First-principles data

zircon (ZrSiO<sub>4</sub>), P–vacancy complex (P<sub>Si</sub>–Vac<sub>Si</sub>) | HSE06 (remark: the host may rearrange around P_Si–v_Si(+3); P_Si–v_Si(+3) has rearranged away from the named sites; P_Si–v_Si can rearrange into a lower defect; a lower state of P_Si–v_Si(+3) may be missing; shallow levels aren't counted) | highest stable charge 3 e